DFT results

compound	symmetry	functional	result
NaTlAu2Te2	P-3m1	r2SCAN+rVV10	main component Vzz of the EFG tensor at Na 0.11 ×10²¹ V/m²; asymmetry parameter η of the Na EFG tensor 0.00; Na quadrupolar coupling constant CQ (absolute value) 0.271 MHz; highest-frequency Na NQR line 0.136 MHz; main component Vzz of the EFG tensor at Tl 1.15 ×10²¹ V/m²; asymmetry parameter η of the Tl EFG tensor 0.00
Cu3SiO4	I-42m, No. 121	r2SCAN	main component Vzz of the EFG tensor at Si 0.24 ×10²¹ V/m²; asymmetry parameter η of the Si EFG tensor 0.00; main component Vzz of the EFG tensor at O 3.28 ×10²¹ V/m²; asymmetry parameter η of the O EFG tensor 0.57; O quadrupolar coupling constant CQ (absolute value) 2.03 MHz; highest-frequency O NQR line 0.576 MHz
InPd4Sr2Ge3	P-4m2, No. 115	r2SCAN	main component Vzz of the EFG tensor at Sr 1.63 ×10²¹ V/m²; asymmetry parameter η of the Sr EFG tensor 0.54; Sr quadrupolar coupling constant CQ (absolute value) 12.1 MHz; highest-frequency Sr NQR line 1.96 MHz; main component Vzz of the EFG tensor at In -6.74 ×10²¹ V/m²; asymmetry parameter η of the In EFG tensor 0.00
FeAlO5P	P2_1/c, No. 14	r2SCAN+U	main component Vzz of the EFG tensor at P 1.38 ×10²¹ V/m²; asymmetry parameter η of the P EFG tensor 0.62
Cs3Rb(O2)4	I-42m	r2SCAN+rVV10	main component Vzz of the EFG tensor at Rb 0.053 ×10²¹ V/m²; asymmetry parameter η of the Rb EFG tensor 0.00; Rb quadrupolar coupling constant CQ (absolute value) 0.170 MHz; highest-frequency Rb NQR line 0.085 MHz
K2YbP4O12	I-4	r2SCAN	main component Vzz of the EFG tensor at K -2.52 ×10²¹ V/m²; asymmetry parameter η of the K EFG tensor 0.06; K quadrupolar coupling constant CQ (absolute value) 3.68 MHz; highest-frequency K NQR line 1.84 MHz; main component Vzz of the EFG tensor at P -8.14 ×10²¹ V/m²; asymmetry parameter η of the P EFG tensor 0.59
SnRh2Sr2	C2/c, No. 15	r2SCAN	main component Vzz of the EFG tensor at Sr 7.35 ×10²¹ V/m²; asymmetry parameter η of the Sr EFG tensor 0.94; Sr quadrupolar coupling constant CQ (absolute value) 54.2 MHz; highest-frequency Sr NQR line 8.35 MHz; main component Vzz of the EFG tensor at Rh -3.78 ×10²¹ V/m²; asymmetry parameter η of the Rh EFG tensor 0.37
KAg3MnC6N6	P312, No. 149	r2SCAN	main component Vzz of the EFG tensor at K 0.79 ×10²¹ V/m²; asymmetry parameter η of the K EFG tensor 0.00; K quadrupolar coupling constant CQ (absolute value) 1.15 MHz; highest-frequency K NQR line 0.576 MHz; main component Vzz of the EFG tensor at Ag -33.1 ×10²¹ V/m²; asymmetry parameter η of the Ag EFG tensor 0.03
Y5Co2Pt	I4/mcm	r2SCAN	main component Vzz of the EFG tensor at Co 4.96 ×10²¹ V/m²; asymmetry parameter η of the Co EFG tensor 0.53; Co quadrupolar coupling constant CQ (absolute value) 50.3 MHz; highest-frequency Co NQR line 10.5 MHz
GdK2Cl5	Pnma, No. 62	r2SCAN+rVV10	main component Vzz of the EFG tensor at K -0.88 ×10²¹ V/m²; asymmetry parameter η of the K EFG tensor 0.96; K quadrupolar coupling constant CQ (absolute value) 1.28 MHz; highest-frequency K NQR line 0.733 MHz; main component Vzz of the EFG tensor at Gd -7.64 ×10²¹ V/m²; asymmetry parameter η of the Gd EFG tensor 0.49
C32H28Ag2F2N2O4	P-1, No. 2	r2SCAN+rVV10	main component Vzz of the EFG tensor at F 27.2 ×10²¹ V/m²; asymmetry parameter η of the F EFG tensor 0.16
TaPd6Cu5	Cmmm	r2SCAN	main component Vzz of the EFG tensor at Ta -4.81 ×10²¹ V/m²; asymmetry parameter η of the Ta EFG tensor 0.74; Ta quadrupolar coupling constant CQ (absolute value) 368 MHz; highest-frequency Ta NQR line 74.3 MHz
NiLiGeO4	Imma, No. 74	r2SCAN+U	main component Vzz of the EFG tensor at Li 0.067 ×10²¹ V/m²; asymmetry parameter η of the Li EFG tensor 0.12; Li quadrupolar coupling constant CQ (absolute value) 0.065 MHz; highest-frequency Li NQR line 0.033 MHz; main component Vzz of the EFG tensor at Ni -5.54 ×10²¹ V/m²; asymmetry parameter η of the Ni EFG tensor 0.23
IrWTa14	Cmmm, No. 65	r2SCAN	main component Vzz of the EFG tensor at W 25.5 ×10²¹ V/m²
InCdSbTe	R3m, No. 160	r2SCAN+rVV10	main component Vzz of the EFG tensor at Sb -7.62 ×10²¹ V/m²; asymmetry parameter η of the Sb EFG tensor 0.00; Sb quadrupolar coupling constant CQ (absolute value) 100 MHz; highest-frequency Sb NQR line 30.0 MHz; main component Vzz of the EFG tensor at Te 9.94 ×10²¹ V/m²; asymmetry parameter η of the Te EFG tensor 0.00
CuCsF4	I4/mcm, No. 140	r2SCAN	main component Vzz of the EFG tensor at Cs -5.55 ×10²¹ V/m²; asymmetry parameter η of the Cs EFG tensor 0.00; Cs quadrupolar coupling constant CQ (absolute value) 0.460 MHz; highest-frequency Cs NQR line 0.099 MHz; main component Vzz of the EFG tensor at Cu -21.3 ×10²¹ V/m²; asymmetry parameter η of the Cu EFG tensor 0.01
SnInPd4	C2/m, No. 12	r2SCAN	main component Vzz of the EFG tensor at In -3.52 ×10²¹ V/m²; asymmetry parameter η of the In EFG tensor 0.88; In quadrupolar coupling constant CQ (absolute value) 65.7 MHz; highest-frequency In NQR line 10.2 MHz; main component Vzz of the EFG tensor at Sn 3.34 ×10²¹ V/m²; asymmetry parameter η of the Sn EFG tensor 0.95
Zn2BaAs2	P-3m1, No. 164	r2SCAN	main component Vzz of the EFG tensor at Ba -5.76 ×10²¹ V/m²; asymmetry parameter η of the Ba EFG tensor 0.00; Ba quadrupolar coupling constant CQ (absolute value) 32.9 MHz; highest-frequency Ba NQR line 16.4 MHz; main component Vzz of the EFG tensor at Zn 0.41 ×10²¹ V/m²; asymmetry parameter η of the Zn EFG tensor 0.00
AmPbF7	P2_1, No. 4	r2SCAN	main component Vzz of the EFG tensor at Pb -3.97 ×10²¹ V/m²; asymmetry parameter η of the Pb EFG tensor 0.98
ordered BeTe0.5Se0.5	P-4m2, No. 115	r2SCAN	main component Vzz of the EFG tensor at Se -3.70 ×10²¹ V/m²; asymmetry parameter η of the Se EFG tensor 0.00
CuMn2CrN	P-4m2, No. 115	r2SCAN	main component Vzz of the EFG tensor at N -1.70 ×10²¹ V/m²; asymmetry parameter η of the N EFG tensor 0.00; N quadrupolar coupling constant CQ (absolute value) 0.840 MHz; highest-frequency N NQR line 0.630 MHz
wurtzite MnO	P63mc	r2SCAN+U	main component Vzz of the EFG tensor at Mn -0.61 ×10²¹ V/m²; asymmetry parameter η of the Mn EFG tensor 0.91; Mn quadrupolar coupling constant CQ (absolute value) 4.88 MHz; highest-frequency Mn NQR line 1.31 MHz; main component Vzz of the EFG tensor at O -0.27 ×10²¹ V/m²; asymmetry parameter η of the O EFG tensor 0.12
AlAu3Nb12	Pmmm, No. 47	r2SCAN	main component Vzz of the EFG tensor at Al -0.49 ×10²¹ V/m²; asymmetry parameter η of the Al EFG tensor 0.89; Al quadrupolar coupling constant CQ (absolute value) 1.75 MHz; highest-frequency Al NQR line 0.470 MHz
ordered Cd0.875Zn0.125Te	F-43m, No. 216	r2SCAN+rVV10	main component Vzz of the EFG tensor at Zn 0.00 ×10²¹ V/m²
CrCoIr3	P-1	r2SCAN	main component Vzz of the EFG tensor at Cr 1.39 ×10²¹ V/m²; asymmetry parameter η of the Cr EFG tensor 0.88; Cr quadrupolar coupling constant CQ (absolute value) 5.03 MHz; highest-frequency Cr NQR line 2.82 MHz; main component Vzz of the EFG tensor at Co -3.11 ×10²¹ V/m²; asymmetry parameter η of the Co EFG tensor 0.20
U2BaB2O10	C2/m, No. 12	r2SCAN	main component Vzz of the EFG tensor at Ba 5.17 ×10²¹ V/m²; asymmetry parameter η of the Ba EFG tensor 0.04; Ba quadrupolar coupling constant CQ (absolute value) 29.5 MHz; highest-frequency Ba NQR line 14.7 MHz
C28H14I2N4S12	P-1, No. 2	r2SCAN+rVV10	main component Vzz of the EFG tensor at I 129 ×10²¹ V/m²; asymmetry parameter η of the I EFG tensor 0.02; I quadrupolar coupling constant CQ (absolute value) 2139 MHz; highest-frequency I NQR line 642 MHz
Al3RhZr3Si2	P-62m, No. 189	r2SCAN	main component Vzz of the EFG tensor at Zr 3.51 ×10²¹ V/m²; asymmetry parameter η of the Zr EFG tensor 0.79; Zr quadrupolar coupling constant CQ (absolute value) 14.9 MHz; highest-frequency Zr NQR line 4.09 MHz; main component Vzz of the EFG tensor at Rh 0.51 ×10²¹ V/m²; asymmetry parameter η of the Rh EFG tensor 0.00
Sn2AgAs3	Cc, No. 9	r2SCAN+rVV10	main component Vzz of the EFG tensor at Ag 3.28 ×10²¹ V/m²; asymmetry parameter η of the Ag EFG tensor 0.58
Mg2Cs2Po3	C2/m, No. 12	r2SCAN+rVV10	main component Vzz of the EFG tensor at Cs 6.66 ×10²¹ V/m²; asymmetry parameter η of the Cs EFG tensor 0.60; Cs quadrupolar coupling constant CQ (absolute value) 0.553 MHz; highest-frequency Cs NQR line 0.114 MHz; main component Vzz of the EFG tensor at Mg -0.33 ×10²¹ V/m²; asymmetry parameter η of the Mg EFG tensor 0.69
Sr3SiH2	Cmcm, No. 63	r2SCAN+rVV10	main component Vzz of the EFG tensor at Si -2.48 ×10²¹ V/m²; asymmetry parameter η of the Si EFG tensor 0.33; main component Vzz of the EFG tensor at H -0.07 ×10²¹ V/m²; asymmetry parameter η of the H EFG tensor 0.32; H quadrupolar coupling constant CQ (absolute value) 0.0048 MHz; highest-frequency H NQR line 0.004 MHz
Zr5CP3	P6_3/mcm, No. 193	r2SCAN	main component Vzz of the EFG tensor at C -0.77 ×10²¹ V/m²; asymmetry parameter η of the C EFG tensor 0.00; main component Vzz of the EFG tensor at P 3.47 ×10²¹ V/m²; asymmetry parameter η of the P EFG tensor 0.49